[DFT-PBEsol] tetragonal ScMnPd2 [P4/mmm, No. 123]: unit-cell volume (Z = 1) = 61.55 Å³
[DFT-r2SCAN] tetragonal Ni7AlAs2Te2 [I4/mmm, No. 139]: volume of the conventional unit cell = 365.3 Å³, number of formula units Z = 2, volume per atom = 15.22 Å³